Q: What does r2SCAN + spin-orbit coupling give for cubic Co12Pt17 (I-43m)?
A: The orbital magnetic moment of cobalt with spins along the a axis is 0.030 Bohr magnetons.

Q: What does DFT-r2SCAN give for tetragonal Hf4TaW3Si4 (I-42m) (-2.25% biaxial strain in the (001) plane, other dimensions held) (remark: without LO-TO splitting)?
A: The highest Γ-point phonon frequency is 398 cm-1.

Q: What does DFT-r2SCAN give for tetragonal Ba39RuO40 (P4/m)?
A: The shear modulus μ is 34 GPa and the Young's modulus of elasticity is 89 GPa.

Q: What does DFT-r2SCAN give for trigonal In6P2AsSb3 (P3m1)?
A: The formation energy is -0.25 eV per atom.